Compound, Space group, Method, Result
orthorhombic VRh, Pmma, PET-OMAD-S (machine-learned potential), cell volume (12 atoms) 157.9 Å³
rhombohedral AlCrO2, R-3m, r2SCAN+U, "unit-cell volume (hexagonal axes, 12 atoms) 125.9 Å³; volume per atom 10.49 Å³"
monoclinic In3AlB2N6, Cm, PET-MAD-S 1.6 (machine-learned potential), volume of the conventional unit cell 265.5 Å³; number of formula units Z 2
Hf4PtGa, I422, r²SCAN, volume of the conventional unit cell (12 atoms) 234.0 Å³
orthorhombic Mg2In2IBr3Cl2, Fmmm, HSE, unit cell volume 1179 Å³; number of formula units Z 4; volume per atom 29.47 Å³
cubic V6PdPt, Pm-3, r²SCAN, cell volume V 110.3 Å³; number of formula units Z 1
hcp Sn, P63/mmc, GGA-PBEsol, volume of the conventional unit cell (2 atoms) 52.13 Å³; volume per atom 26.06 Å³
tetragonal ordered InSb0.5P0.5, P-4m2, WC, cell volume V 121.2 Å³; number of atoms in the cell 4